First-principles data

formula	symmetry	functional	result
Cu10Cd3Zn2Sn5S20	C2	r²SCAN	unit cell volume 1650 Å³; number of formula units Z 2
spinel Sn3N4	-	GGA-PBE	unit cell volume 763.3 Å³; number of atoms in the cell 56
Ba2AgAu4Sb3	P-4m2	r²SCAN	cell volume 260.4 Å³; number of atoms in the cell 10
K2BaS2	P-3m1	r²SCAN	unit cell volume (10 atoms) 327.8 Å³; volume per atom 32.78 Å³
Ga2S2Te	I41md	revTPSS	volume of the unit cell 513.8 Å³; number of atoms in the cell 20
YMg2Au	F-43m	r²SCAN	volume of the unit cell (Z = 4) 341.6 Å³
MgTaPt2	Pmm2	r2SCAN-L	cell volume V (Z = 1) 65.34 Å³; volume per atom 16.33 Å³
ordered CoGe0.5Si0.5	P21	MACE-MPA-0+D3(BJ) (machine-learned potential)	volume of the conventional unit cell (8 atoms) 89.56 Å³
Pd6AgAu3Sn2	Cm	MS-PBEl	unit cell volume (Z = 2) 390.9 Å³; volume per atom 16.29 Å³
L12 PdFe3	Pm-3m	GGA-PBEsol	volume of the conventional unit cell 49.54 Å³; number of formula units Z 1
NiCuAl2	P4/mmm	PW91	unit cell volume (Z = 1) 51.00 Å³
HfTiTa2Si8	Pm	r²SCAN	volume of the unit cell 180.1 Å³; number of formula units Z 1
CoAu2AgIn	P3m1	r²SCAN	unit cell volume (Z = 1) 94.50 Å³
ScZr2Co3Sb3	Imm2	r²SCAN	unit-cell volume (18 atoms) 335.5 Å³
Ni7Ge3	C2/m	r²SCAN	unit cell volume 226.4 Å³; number of atoms in the cell 20; volume per atom 11.32 Å³
Mg2Nb2O7	C2/m	SevenNet-0 (machine-learned potential)	volume of the conventional unit cell (Z = 2) 310.2 Å³
Zr3Rh2Au	P4/mmm	r²SCAN	cell volume V 110.5 Å³; number of formula units Z 1
ordered K0.5Li0.5Br	P4/mmm	PBE+D3	unit cell volume 118.3 Å³; number of atoms in the cell 4; volume per atom 29.59 Å³
Nb5Au	Cmmm	HSEsol	unit cell volume (Z = 2) 206.7 Å³
Zn8Si18O41(BO3)2	C2	r²SCAN	volume of the conventional unit cell (Z = 2) 2092 Å³; volume per atom 13.95 Å³
Rb6Mn7F20	C2/m	r2SCAN+U	volume of the conventional unit cell 2115 Å³; number of atoms in the cell 132
Sc2Se3	C2/c	r²SCAN	volume of the unit cell (20 atoms) 483.8 Å³; volume per atom 24.19 Å³
Ti3TaC4	Pm-3m	r²SCAN	unit-cell volume 83.20 Å³; number of atoms in the cell 8
K3RbSnGeAs4	P1	HSE	unit cell volume (10 atoms) 335.0 Å³